Simulation summary

When Rb₃GeS₃ in #12 is calculated with r²SCAN, of the electrons alone, at long wavelengths, the n_max − n_min is 0.030 and the RI is 1.898.

When beta-BiI is calculated with r²SCAN, of the electrons alone, the n_max − n_min is 0.633 and the RI is 2.950.

When Ba₃P₆O₆N₈ in #147 is calculated with HSE06, of the electrons alone, at long wavelengths, the n_max − n_min is 0.055 and the RI is 1.856.

When ZrNI in R-3m is calculated with r²SCAN, of the electrons alone, at long wavelengths, the n_max − n_min is 0.286 and the RI is 2.594.

When orthorhombic V₂O₅ in #59 is calculated with r²SCAN, of the electrons alone, at long wavelengths, the n_max − n_min is 0.508 and the RI is 2.294. Measurements on it find a refractive index of 2.42.

When Ca₂PbF₆ in #71 is calculated with HSE06, of the electrons alone, at long wavelengths, the n_max − n_min is 0.011 and the RI is 1.563.

We ran r²SCAN, of the electrons alone, at long wavelengths on Na2AuAs in Cmcm and found that its n_max − n_min is 2.109 and its RI is 3.633.

When Mg₇Si₃O₁₃ in #218 is calculated with r²SCAN, of the electrons alone, at long wavelengths, the n_max − n_min is 0.000 and the RI is 1.587.